Simulation summary

| formula | space group | method | result |
|---|---|---|---|
| Ba4Sn5Ge2 | P2/m, No. 10 | r2SCAN | distance to the convex hull 74 meV atom⁻¹; cohesive energy per atom 3.56 eV/atom; D(EF) 0.51 per eV per atom; bare linear specific-heat coefficient γb 13.3 mJ/(mol K²); density 5.71 g/cc; heat of formation with spin-orbit effects included -0.634 eV/atom |
| PrBi2O4Cl | P4/mmm, No. 123 | r2SCAN | heat capacity at constant volume (50 K) 49.6 J/(mol K); heat capacity at constant volume (100 K) 96.0 J/(mol K); heat capacity at constant volume (200 K) 148.8 J/(mol K); heat capacity at constant volume (298 K) 172.0 J/(mol K); heat capacity at constant volume (600 K) 192.0 J/(mol K); heat capacity at constant volume (1000 K) 196.8 J/(mol K) |